When non-crystalline Pd81Si14Cu5 is calculated with DFT (r2SCAN) (remark: a learned potential made the glass), the specific mass is 10.5 g/cm³.
We ran DFT (r2SCAN) on Y2LaSi6 (space group P6/mmm) and found that its σ_abs/V for a small spherical nanoparticle in water at λ = 400–700 nm is 16 μm²/μm³ and its σ_abs/V for a small spherical nanoparticle in water at λ = 700–1350 nm is 3.6 μm²/μm³.